First-principles data

Calculations on Ba₂Sb₂Sr in P-3m1, No. 164 with r²SCAN+rVV10 yield a shear modulus of 12.6 GPa, a Young's modulus of 33.1 GPa, a Poisson ratio of 0.31, a density of 4.76 g/cm³, a hydrostatic bulk modulus of 29.5 GPa and a universal anisotropy index of 1.0.
Calculations on Pt2AuZn in Pmm2 with PBEsol yield a volume of 15.1 Å³ per atom.
Calculations on La2SbN in P4/nmm with r²SCAN+rVV10 yield a nearest neighbours (La–N) of 2.26 Å and a nearest neighbours (La–Sb) of 3.39 Å.
Calculations on Ag₂AlGaS₄ in P3m1, No. 156 (3/3 superlattice) with LDA yield a calculated band gap of 0.68 eV.